Task: estimate the HSE06 + spin-orbit coupling result for hole carriers in tetragonal Ba₂AgScO₄ [P4/mmm, #123].
Answer: thermopower S with 1e+18 carriers/cm³ at 900 K 807 uV/K, thermopower S with 1e+19 carriers/cm³ at 900 K 609 uV/K, thermopower S with 1e+20 carriers/cm³ at 900 K 414 uV/K and thermopower S with 1e+21 carriers/cm³ at 900 K 233 uV/K

Q: What does HSE06 + spin-orbit coupling give for electron transport in orthorhombic La₃GaO₆ [Cmc2₁, #36]?
A: The thermopower S with 1e+18 carriers/cm³ at 900 K is -567 uV/K, the thermopower S with 1e+19 carriers/cm³ at 900 K is -370 uV/K, the thermopower S with 1e+20 carriers/cm³ at 900 K is -185 uV/K and the thermopower S with 1e+21 carriers/cm³ at 900 K is -62 uV/K.

Task: estimate the r2SCAN + spin-orbit coupling result for holes in Li2SeO4·H2O [P21] (remark: The holes are so heavy that they may hop rather than move in bands, which the calculation assumes).
Answer: thermopower S with 1e+18 carriers/cm³ at 900 K 914 uV/K, thermopower S with 1e+19 carriers/cm³ at 900 K 716 uV/K, thermopower S with 1e+20 carriers/cm³ at 900 K 518 uV/K and thermopower S with 1e+21 carriers/cm³ at 900 K 320 uV/K

Q: What does HSE06 + spin-orbit coupling give for hole carriers in triclinic NaSn(C₂O₄)F·H₂O [P1̄, #2]?
A: The thermopower S with 1e+18 carriers/cm³ at 900 K is 724 uV/K, the thermopower S with 1e+19 carriers/cm³ at 900 K is 526 uV/K, the thermopower S with 1e+20 carriers/cm³ at 900 K is 327 uV/K and the thermopower S with 1e+21 carriers/cm³ at 900 K is 131 uV/K.

Q: What does HSE06 + spin-orbit coupling give for electron transport in monoclinic GeIr₂Se₅ [P2/m, #10]?
A: The thermopower S with 1e+18 carriers/cm³ at 900 K is -649 uV/K, the thermopower S with 1e+19 carriers/cm³ at 900 K is -460 uV/K, the thermopower S with 1e+20 carriers/cm³ at 900 K is -265 uV/K and the thermopower S with 1e+21 carriers/cm³ at 900 K is -97 uV/K.

Task: estimate the HSE06 + spin-orbit coupling result for electron transport in monoclinic Cu₂CdSiSeS₃ [Cm, #8].
Answer: thermopower S with 1e+18 carriers/cm³ at 900 K -442 uV/K, thermopower S with 1e+19 carriers/cm³ at 900 K -250 uV/K and thermopower S with 1e+20 carriers/cm³ at 900 K -101 uV/K

Task: estimate the HSE06 + spin-orbit coupling result for electrons in ZnAlON [Pca21].
Answer: thermopower S with 1e+18 carriers/cm³ at 900 K -489 uV/K, thermopower S with 1e+19 carriers/cm³ at 900 K -294 uV/K and thermopower S with 1e+20 carriers/cm³ at 900 K -123 uV/K

Q: What does r2SCAN + spin-orbit coupling give for hole carriers in monoclinic Li₅TaO₅ [C2/m, #12]?
A: The thermopower S with 1e+18 carriers/cm³ at 900 K is 865 uV/K, the thermopower S with 1e+19 carriers/cm³ at 900 K is 667 uV/K, the thermopower S with 1e+20 carriers/cm³ at 900 K is 469 uV/K and the thermopower S with 1e+21 carriers/cm³ at 900 K is 272 uV/K.

Task: estimate the HSE06 + spin-orbit coupling result for hole carriers in monoclinic AgSCN.
Answer: thermopower S with 1e+18 carriers/cm³ at 900 K 702 uV/K, thermopower S with 1e+19 carriers/cm³ at 900 K 504 uV/K, thermopower S with 1e+20 carriers/cm³ at 900 K 308 uV/K and thermopower S with 1e+21 carriers/cm³ at 900 K 127 uV/K

Task: estimate the r2SCAN + spin-orbit coupling result for electron transport in tetragonal TbPO₄ [I4₁/amd, #141].
Answer: thermopower S with 1e+18 carriers/cm³ at 900 K -812 uV/K, thermopower S with 1e+19 carriers/cm³ at 900 K -613 uV/K, thermopower S with 1e+20 carriers/cm³ at 900 K -415 uV/K and thermopower S with 1e+21 carriers/cm³ at 900 K -222 uV/K

Q: What does HSE06 + spin-orbit coupling give for electron transport in rhombohedral GeP₂Se₆ [R3, #146]?
A: The thermopower S with 1e+18 carriers/cm³ at 900 K is -493 uV/K, the thermopower S with 1e+19 carriers/cm³ at 900 K is -334 uV/K, the thermopower S with 1e+20 carriers/cm³ at 900 K is -191 uV/K and the thermopower S with 1e+21 carriers/cm³ at 900 K is -105 uV/K.

Q: What does r2SCAN + spin-orbit coupling give for holes in matlockite-type BaClF [P4/nmm]?
A: The thermopower S with 1e+18 carriers/cm³ at 900 K is 838 uV/K, the thermopower S with 1e+19 carriers/cm³ at 900 K is 640 uV/K, the thermopower S with 1e+20 carriers/cm³ at 900 K is 442 uV/K and the thermopower S with 1e+21 carriers/cm³ at 900 K is 251 uV/K.